{"formula": "RbCr₅S₈", "sg": "C2/m, monoclinic", "xc": "DFT (PBEsol)", "cell volume [Å³]": 506.4, "number of atoms in the cell": 28, "volume per atom [Å³]": 18.09}
{"formula": "Hf₃ZrC₄", "sg": "I4/mmm, tetragonal", "xc": "BEEF-vdW", "cell volume [Å³]": 202.9, "number of atoms in the cell": 16, "volume per atom [Å³]": 12.68}
{"formula": "HfWO₄", "sg": "C2/m, monoclinic", "xc": "PET-OMat-S (machine-learned potential)", "cell volume (Z = 4) [Å³]": 352.9}
{"formula": "Al4Zr3O12", "sg": "R-3", "xc": "SevenNet-l3i5 (machine-learned potential)", "cell volume (hexagonal axes) [Å³]": 615.5, "number of atoms in the cell": 57}
{"formula": "Hg2Si2O5", "sg": "C2", "xc": "hybrid DFT (HSE06)", "cell volume (18 atoms) [Å³]": 343.1}
{"formula": "SmPd₂Al₃", "sg": "P6/mmm, hexagonal", "xc": "r²SCANh", "cell volume (Z = 1) [Å³]": 106.4}
{"formula": "HfSn₃SSe₇", "sg": "P3m1, trigonal", "xc": "r²SCAN+D3(BJ)", "cell volume (Z = 1) [Å³]": 307.4, "volume per atom [Å³]": 25.62}
{"formula": "tetragonal bismuth oxychloride", "xc": "PET-MAD-S 1.6+D3(BJ) (machine-learned potential)", "cell volume (6 atoms) [Å³]": 111.3, "volume per atom [Å³]": 18.54}